| Formula | Space group | Functional | Result |
|---|---|---|---|
| monoclinic Ta2Nb2CN3 | Cm | DFT-PBEsol | cell volume 208.4 Å³; number of atoms in the cell 16 |
| hexagonal SnNb3S6 | P-6m2 | DFT-r2SCAN | unit cell volume 205.7 Å³; number of atoms in the cell 10 |
| monoclinic sodium bisulfide | P21/m | DFT-PBEsol | conventional cell volume 99.51 Å³; number of formula units Z 2 |
| anatase hafnium dioxide | - | AM05 | volume of the conventional unit cell (Z = 4) 167.7 Å³ |
| hexagonal ordered Mo0.25W0.75N2 | P-6m2 | optB86b-vdW | unit cell volume (12 atoms) 114.7 Å³ |
| cubic TaRh3B | Pm-3m | PET-MAD-S 1.6 (machine-learned potential) | unit cell volume (5 atoms) 67.29 Å³ |
| In3Bi3S2Se2Te5 | Cm | rVV10 | volume of the unit cell 946.2 Å³; number of formula units Z 2 |
| Cd3ZnSeSTe2 | Cm | Stillinger-Weber (force field) | volume of the unit cell 456.5 Å³; number of formula units Z 2 |